Fr₂KTaPo₄ (I4̄2m) by r²SCAN+rVV10 -> ΔHf -0.68 eV atom⁻¹